{"formula": "ScₓY₁₋ₓVO₄ (x = 0.375)", "sg": "I4₁/amd, no. 141", "case": "configurationally random alloy", "xc": "hybrid DFT (HSE06)", "conduction band edge near k = (0, 0, 0.19) relative to the VBM [eV]": 4.49}
{"formula": "Ge(Se₁₋ₓOₓ)₂ (x = 0.031)", "sg": "I4̄2d, no. 122", "case": "configurationally random alloy", "xc": "hybrid DFT (HSE06)", "E_g to the CB edge at the BZ-boundary k-point (0.5, 0.5, 0) [eV]": 2.77}
{"formula": "ZnSi(As₁₋ₓPₓ)₂ (x = 0.1095)", "sg": "I4̄2d, no. 122", "case": "configurationally random alloy", "xc": "hybrid DFT (HSE06)", "conduction band edge near k = (0.07, 0, 1) relative to the VBM [eV]": 1.94, "E_g to the CB edge at the BZ-boundary k-point (0.5, 0.5, 0) [eV]": 2.08}
{"formula": "(SbₓY₁₋ₓ)₂S₃ (x = 0.75)", "sg": "Pnma, no. 62", "case": "configurationally random alloy", "xc": "hybrid DFT (HSE06)", "E_g to the CB edge at the BZ-boundary k-point (0, 0, 0.5) [eV]": 2.21}